[r²SCAN] CdPt5As in P4/mmm: volume of the unit cell (Z = 1) = 114.5 Å³
[r²SCAN] Pd6Sr2Si in Fm-3m: volume of the conventional unit cell (Z = 4) = 667.4 Å³
[GGA-PBE] LuSI in Pmmn: unit cell volume (Z = 2) = 222.0 Å³, volume per atom = 37.00 Å³
[AM05] zinc-blende GaN in F-43m: unit cell volume = 92.05 Å³, number of atoms in the cell = 8
[GGA-PBEsol] Li3Y3AgCuZn in P-6: volume of the unit cell = 186.1 Å³, number of atoms in the cell = 9
[r²SCAN] BaLiSb in P-62m: volume of the unit cell (9 atoms) = 292.8 Å³, volume per atom = 32.53 Å³
[WC] AuB2 in P6/mmm: conventional cell volume (Z = 1) = 32.29 Å³
[PET-OMAD-S (machine-learned potential)] NaLuSe2 in R-3m: cell volume (hexagonal axes) = 291.2 Å³, number of formula units Z = 3, volume per atom = 24.26 Å³